| compound | space group | case | method | result |
|---|---|---|---|---|
| cesium octafluororhenate(VII) | P4/nmm | - | DFT-r2SCAN | formation energy relative to the convex hull 0.0 meV/atom; cohesive energy of the solid 4.02 eV atom⁻¹; crystal density 4.95 g/cm3; ΔHf (incl. SOC) -2.483 eV atom⁻¹ |
| Na₂InCrO₄ | P2/m | - | r2SCAN+U | shortest Cr–O bond length 2.05 angstrom; shortest In–O bond length 2.17 angstrom; shortest Na–O bond length 2.34 angstrom |
| tetradymite (Bi₂Te₂S) | R3̄m | [11̄00], [0001] shear strain component = +2.25% | PBEsol+D3(BJ) | strain energy per atom 1.905 meV/atom; shear component of the stress tensor 0.867 GPa |
| La₂Zn₄Ga₃Sn | P4̄m2 | - | DFT-r2SCAN | unscreened Drude plasma frequency ħω_p 4.02 eV; smallest principal Drude plasma energy ħω_p 2.92 eV; energy of the lowest-lying plasmon 13.07 eV; Q_LSP (−ε′/ε″) at 633 nm 0.04; total solar absorptance of an opaque surface 38 %; visible transmittance T_vis at a film thickness of 10 nm 18 % |
| ordered Ga₀.₁₂₅Al₀.₈₇₅N | Cm | gallium-site vacancy (VGa) | DFT-HSE06 | 0–0 transition energy for electron capture starting from charge state -2 2.29 eV; Franck–Condon relaxation energy on electron trapping by the -2 charge state 0.69 eV; mean phonon energy ħω for electron capture at q = -2 78 meV; lower bound on the Huang–Rhys factor S for electron capture in charge state -2 8.9; classical energy barrier to non-radiative electron capture by the defect in charge state -2 0.92 eV; PL peak position for radiative electron capture by the -2 charge state 1.59 eV |
| TiFeSi | P6̄2m | - | DFT-r2SCAN | 3d orbital population per Ti atom (occupied states) 3.0; barycentre of the filled part of the Ti 3d band referenced to the Fermi energy -2.10 eV; 3d orbital population per Fe atom (occupied states) 6.9; barycentre of the filled part of the Fe 3d band referenced to the Fermi energy -2.30 eV; 3p orbital population per Si atom (occupied states) 3.2; barycentre of the filled part of the Si 3p band referenced to the Fermi energy -3.63 eV |
| BaSi₂O₂N₂ | Pbcn | free holes | HSE06 + SOC | thermopower at 600 K for a doping level of 1e+18 cm⁻³ 689 μV/K; thermopower at 600 K for a doping level of 1e+19 cm⁻³ 491 μV/K; thermopower at 600 K for a doping level of 1e+20 cm⁻³ 297 μV/K; thermopower at 600 K for a doping level of 1e+21 cm⁻³ 136 μV/K |
| Y₂ScMgN | P4/mmm | - | DFT-r2SCAN | ⟨q_Bader⟩(Y) 1.24 e; ⟨q_Bader⟩(Sc) 1.00 e; ⟨q_Bader⟩(Mg) -1.39 e; ⟨q_Bader⟩(N) -2.10 e |
| La4ZrAs5 | I4 | - | r2SCAN+rVV10 | spectral extent of optical hyperbolicity 0.00 eV; average interband contribution to Im(ε) in the 800–2500 nm range 3.9 |
| CrFe3 | Cmmm | - | DFT-r2SCAN | 3d orbital population per Cr atom (occupied states) 5.2; barycentre of the filled part of the Cr 3d band referenced to the Fermi energy -2.23 eV; 3d orbital population per Fe atom (occupied states) 6.8; barycentre of the filled part of the Fe 3d band referenced to the Fermi energy -2.46 eV |
| Nb₃W₂Mo₃ | Immm | (001)-plane biaxial strain: +1% | DFT-PBEsol | mean density of states in a window of roughly ±0.2 eV centred on EF 0.468 states/eV per atom; strain energy per atom 4.126 meV/atom; ⟨σ∥⟩ (tension positive) 3.884 GPa |
| Ti₂CoGa₂ | I4₁/amd | - | DFT-r2SCAN | T_Curie 54 K; T_MFA 67 K; paramagnetic Curie–Weiss temperature 67 K; magnon bandwidth 194 meV |